PW91 run on CdIn in P4/nmm finished: unit cell volume = 100.7 Å³, number of atoms in the cell = 4
DFT (LDA) run on Ti2Cu3Ga in P4/mmm (remark: doubtful) finished: unit cell volume = 78.91 Å³, number of formula units Z = 1
DFT-r2SCAN run on Gd2TlN in P63/mmc finished: unit cell volume = 177.4 Å³, number of atoms in the cell = 8
DFT-HSE06 run on Ti2V4CN5 in P3m1 finished: unit cell volume = 106.3 Å³, number of atoms in the cell = 12
PET-MAD-S 1.6 (machine-learned potential) run on ordered In0.25Ga0.625Al0.125N in P3m1 finished: unit cell volume = 196.2 Å³, number of atoms in the cell = 16
r²SCAN+rVV10 run on Cu3SiTe4 in I-42m finished: unit cell volume = 404.0 Å³, number of atoms in the cell = 16, volume per atom = 25.25 Å³
DFT-PBEsol run on TaVRh2 in P4/mmm finished: unit cell volume = 57.10 Å³, number of formula units Z = 1
r²SCAN+rVV10 run on Ca2Pt2Cd in Immm finished: unit cell volume (Z = 2) = 219.3 Å³